First-principles data

Co_Cu in AgAl₂CuSe₄ [#121] was studied in r2SCAN with HSE06 band edges (remark: further charges may be stable), where its number of singly occupied orbitals in the +1 charge state equals 3 and its number of singly occupied orbitals in the 0 charge state equals 2.
Within r2SCAN+rVV10, WS2 on MoSi2N4 is found to have a binding energy per unit area of 19.58 meV Å⁻², an interlayer separation of 3.297 angstrom and a potential step due to the interface dipole of 0.121 eV.
the LiCl(100)/cubic ZnS(100) interface was studied in r2SCAN+rVV10, where its interface separation energy equals 0.304 J/m^2, its closest atomic contact across the interface equals 2.50 angstrom and its interface dipole potential step ΔV equals -1.15 eV.
Within r2SCAN, Ba₃F₂O₅Y₂ [#139] is found to have a bulk modulus K of 92 GPa.